formula, space group, functional, remark, result
NiFe2O4, C2/m, hybrid DFT (HSE06), -, cell volume 719.6 Å³; number of formula units Z 10
Ag4TiSe4, "I-42m, No. 121", PET-MAD-S 1.6 (machine-learned potential), -, cell volume (18 atoms) 450.8 Å³; volume per atom 25.04 Å³
ZnHgS2, "P-4m2, No. 115", DFT (PBEsol), -, cell volume 88.60 Å³; number of formula units Z 1; volume per atom 22.15 Å³
Cu3Au-type ScPt3, -, DFT (PBEsol), -, cell volume (4 atoms) 61.70 Å³
Cd3ZnSe4, "Pc, No. 7", Stillinger-Weber (force field), -, cell volume 422.0 Å³; number of formula units Z 2
ordered ZnI2.5Cl0.5, "C2, No. 5", r²SCANh, -, cell volume 646.9 Å³; number of atoms in the cell 16; volume per atom 40.43 Å³
La2Cu2Zn, Immm, DFT (PBEsol), -, cell volume 209.1 Å³; number of formula units Z 2
AuIn2, I4/mcm, SevenNet-0 (machine-learned potential), -, cell volume 282.7 Å³; number of atoms in the cell 12; volume per atom 23.56 Å³
ZnO, P4/nmm, DFT (LDA), doubtful: it relaxed to a cell whose proportions differ from the given one's by over 8%, cell volume (Z = 2) 41.53 Å³
Ti2Ag3, P4/nmm, PET-OMat-S (machine-learned potential), -, cell volume 172.2 Å³; number of atoms in the cell 10
PbSb2O6-type CaSb2O6, -, DFT (r2SCAN), -, cell volume (Z = 1) 120.7 Å³
InGaAs2, Cmmm, DFT (r2SCAN), -, cell volume 431.3 Å³; number of formula units Z 4
Ag2InAlSe4, "I-4, No. 82", DFT (PBEsol), -, cell volume 410.5 Å³; number of formula units Z 2; volume per atom 25.66 Å³
In5AlN6, "Cm, No. 8", DFT (PBE), -, cell volume (24 atoms) 361.7 Å³
AlNbO4, "P-421m, No. 113", PET-OMat-S (machine-learned potential), -, cell volume 133.4 Å³; number of formula units Z 2
Rb2FeSe2, "Ibam, No. 72", DFT (PBEsol), -, cell volume 613.2 Å³; number of atoms in the cell 20